First-principles data

r2SCAN+rVV10 predicts that Ba2Pd4Bi3As (space group P-4m2) has a principal component of the electric field gradient at the barium site of -0.76 ×10²¹ V/m², an EFG asymmetry (Ba) of 0.18, a magnitude of e²qQ/h at the Ba site of 4.34 MHz, a frequency of the uppermost Ba NQR line of 2.18 MHz, a principal component of the electric field gradient at the arsenic site of -10.9 ×10²¹ V/m² and an EFG asymmetry (As) of 0.00.

DFT (r2SCAN) gives ScNb2Ga2 (space group P4/mbm) a principal component of the electric field gradient at the scandium site of 1.79 ×10²¹ V/m², an EFG asymmetry (Sc) of 0.00, a magnitude of e²qQ/h at the Sc site of 9.52 MHz, a frequency of the uppermost Sc NQR line of 2.04 MHz, a principal component of the electric field gradient at the niobium site of 6.79 ×10²¹ V/m² and an EFG asymmetry (Nb) of 0.73.

DFT (r2SCAN) gives La4MgIn12 (space group Im-3m) a principal component of the electric field gradient at the lanthanum site of 4.79 ×10²¹ V/m², an EFG asymmetry (La) of 0.00, a magnitude of e²qQ/h at the La site of 23.8 MHz, a frequency of the uppermost La NQR line of 5.11 MHz and a principal component of the electric field gradient at the magnesium site of 0.00 ×10²¹ V/m².

DFT (r2SCAN) predicts that Ac2BiHO (space group I-4m2) has a principal component of the electric field gradient at the actinium site of -30.7 ×10²¹ V/m², an EFG asymmetry (Ac) of 0.01, a principal component of the electric field gradient at the bismuth site of 13.0 ×10²¹ V/m², an EFG asymmetry (Bi) of 0.00, a magnitude of e²qQ/h at the Bi site of 133 MHz and a frequency of the uppermost Bi NQR line of 22.2 MHz.